Calculated properties

InO (space group I4/mmm)
functional: evGW0
computed band gap E$_g$: 2.05 eV

Ge$_5$S$_4$Te (space group C2/m, #12)
functional: optB88-vdW
remark: doubtful: it includes the strain energy of another functional's geometry
ΔH$_f$: -0.32 eV/atom

CaNi4SbAs2 (space group P4/mmm), 121Sb Mössbauer spectrum
functional: r2SCAN
isomeric shift of Sb referred to InSb: 2.42 mm/s
Sb quadrupole interaction eQV_zz: -2.96 mm/s
zz component of the Sb electric-field-gradient tensor in its principal axis system: 6.76 ×10²¹ V/m²
quadrupole asymmetry parameter for antimony: 0.00

K2TlGa3I6 (space group C2/m)
functional: r2SCAN+rVV10
ΔH$_f$: -0.80 eV/atom

rhombohedral Bi$_2$GeTe$_4$(0001) on tetragonal PbF$_4$(001)
functional: r2SCAN+rVV10 with HSE06 band edges
VBO (Bi$_2$GeTe$_4$ − PbF$_4$): 3.53 eV
CBO (Bi$_2$GeTe$_4$ − PbF$_4$): 0.117 eV

AgAlGa$_2$La (space group I$\bar{4}$m2, #119)
functional: r2SCAN
ΔH$_f$: -0.57 eV/atom

In$_4$NiYb (space group Cmcm, #63)
functional: r2SCAN
remark: metallic, and in good metals electrons carry most of the heat
Pugh's ratio B/G: 2.09
v$_l$: 3.55 km s⁻¹
transverse sound velocity: 1.92 km s⁻¹
average speed of sound: 2.14 km s⁻¹
T$_{Debye}$: 228 K
minimum lattice thermal conductivity: 0.53 W/(m K)

GaInO$_6$Zn$_3$ (space group R3m, #160), Li-for-Zn substitution (Li$_{Zn}$), site 3a at 0 0 0.12
functional: r2SCAN with HSE06 band edges
unpaired-spin count for q = +1: 0.00
unpaired-spin count for q = 0: 1
unpaired-spin count for q = -1: 0.00

elemental sulfur (S) (space group P3$_2$21, #154)
functional: LDA
remark: doubtful: it relaxed to a cell whose proportions differ from the given one's by over 8%; without LO-TO splitting
highest Γ-point phonon frequency: 499 cm-1
measured: S (orthorhombic (rhombic), Fddd): highest zone-centre phonon 477 cm⁻¹ (100 K, Raman-active Ag internal mode, Raman scattering)

HfZr5Al2 (space group Pbam)
functional: r2SCAN
remark: metallic, and in good metals electrons carry most of the heat
Pugh's ratio B/G: 1.70
v$_l$: 5.20 km s⁻¹
transverse sound velocity: 2.99 km s⁻¹
average speed of sound: 3.32 km s⁻¹
T$_{Debye}$: 359 K
minimum lattice thermal conductivity: 0.82 W/(m K)

BaO$_8$TeV$_2$ (space group P2$_1$/c, #14), O vacancy (Vac$_{O}$), site 4e at 0.37 0.54 0.95, in the growth that favours it most
functional: r2SCAN with HSE06 band edges
remark: further charges may be stable
defect formation energy with E$_F$ halfway between the VBM and CBM: 0.94 eV

Cl$_3$K$_2$N$_3$O$_5$Ru (space group P2$_1$/m, #11)
functional: r2SCAN
avg. Bader vol. (K): 21.1 Å3
avg. Bader vol. (Ru): 12.2 Å3
avg. Bader vol. (N): 8.7 Å3
avg. Bader vol. (Cl): 32.7 Å3
avg. Bader vol. (O): 16.2 Å3